| Crystal | Space group | Functional | Remark | Result |
|---|---|---|---|---|
| hexagonal V2MoZrN4 | #187 | r2SCAN | - | volume of the unit cell 79.21 Å³; number of atoms in the cell 8 |
| monoclinic Ag2CuAu9 | #12 | EAM (force field) | - | unit cell volume 395.0 Å³; number of atoms in the cell 24 |
| Cs2NbSCl5 | I4mm | r2SCAN+rVV10 | - | conventional cell volume 535.1 Å³; number of atoms in the cell 18 |
| Sc2Nb3Si4 | Pnma | r2SCAN | - | unit cell volume 605.2 Å³; number of atoms in the cell 36; volume per atom 16.81 Å³ |
| monoclinic Fe5CoNi | #8 | GAM | - | conventional cell volume (14 atoms) 168.1 Å³; volume per atom 12.00 Å³ |
| trigonal Ag2Cu4Au3Sn3 | #156 | PBEsol | - | conventional cell volume (12 atoms) 200.7 Å³ |
| zincblende boron phosphide | - | GFN1-xTB (tight binding) | - | conventional cell volume (Z = 4) 95.75 Å³; volume per atom 11.97 Å³ |
| MgTe | F-43m | r2SCAN+D3(BJ) | - | unit-cell volume 264.9 Å³; number of atoms in the cell 8 |
| hexagonal vanadium monoselenide | #194 | PBEsol | not the ground state | unit cell volume 66.56 Å³; number of formula units Z 2 |
| PrAg2Sn2 | I4/mmm | r2SCAN+rVV10 | - | conventional cell volume 238.2 Å³; number of formula units Z 2 |
| hexagonal RbKNaP | #186 | r2SCAN | - | unit cell volume (Z = 2) 256.8 Å³ |
| orthorhombic WCrO6 | #74 | PET-OMat-S (machine-learned potential) | doubtful: it relaxed to a cell whose proportions differ from the given one's by over 8% | cell volume 510.6 Å³; number of formula units Z 4 |
| monoclinic HfZrSSe3 | #12 | rev-vdW-DF2 | - | conventional cell volume 583.6 Å³; number of formula units Z 4 |
| rhombohedral Lu2ScTe3 | #148 | r2SCAN | - | conventional cell volume (hexagonal axes) 974.5 Å³; number of atoms in the cell 36 |
| hexagonal NdPtIn | #189 | MACE-MPA-0 (machine-learned potential) | - | unit cell volume 211.4 Å³; number of formula units Z 3 |
| hexagonal Fe3Pt | #194 | r2SCAN | - | cell volume (Z = 4) 209.9 Å³; volume per atom 13.12 Å³ |
| orthorhombic Hg3ZnS2Te2 | #25 | BEEF-vdW | - | cell volume V 245.8 Å³; number of formula units Z 1 |
| orthorhombic Cu2FeSiTe4 | #42 | SevenNet-0 (machine-learned potential) | - | unit-cell volume (32 atoms) 859.9 Å³ |
| Sr2NdCu2GaO7 | Ima2 | r2SCAN+U | - | unit cell volume (52 atoms) 693.7 Å³ |
| orthorhombic In2PAs | #31 | PBEsol | - | unit cell volume 213.8 Å³; number of formula units Z 2; volume per atom 26.73 Å³ |
| hexagonal aluminum nitride | #181 | r2SCAN | - | volume of the unit cell 56.58 Å³; number of atoms in the cell 6; volume per atom 9.430 Å³ |
| tetragonal EuWN2H | #123 | r2SCAN | - | unit cell volume 58.30 Å³; number of atoms in the cell 5; volume per atom 11.66 Å³ |
| Tl2Cd3Se4 | Pnma | r2SCAN+rVV10 | - | unit cell volume 1018 Å³; number of formula units Z 4 |
| β-tin silicon | - | GFN1-xTB (tight binding) | - | volume of the conventional unit cell 67.30 Å³; number of atoms in the cell 4 |
| Au2Ga2Te3Se | C2 | r2SCAN | - | volume of the conventional unit cell 458.5 Å³; number of formula units Z 2; volume per atom 28.66 Å³ |
| hexagonal Fe3GaSi2 | #191 | r2SCAN | - | unit cell volume 81.00 Å³; number of atoms in the cell 6; volume per atom 13.50 Å³ |
| atokite (Pd3Sn) | - | r2SCAN | - | unit cell volume (Z = 1) 64.37 Å³; volume per atom 16.09 Å³ |
| Sc4SeS5 | C2/m | r2SCAN | - | unit cell volume (20 atoms) 443.8 Å³ |
| rhombohedral Na2Li2OSe | #160 | SevenNet-0 (machine-learned potential) | - | volume of the conventional unit cell (hexagonal axes, 18 atoms) 309.8 Å³ |
| rhombohedral ZrSeHI | #160 | PET-MAD-S 1.6+D3(BJ) (machine-learned potential) | - | conventional cell volume (hexagonal axes, Z = 3) 250.7 Å³ |
| tetragonal Co2TiSi2 | #139 | LDA | - | volume of the conventional unit cell (10 atoms) 122.2 Å³ |
| FeB-type hafnium monosilicide | - | vdW-DF-cx | - | cell volume (8 atoms) 134.6 Å³ |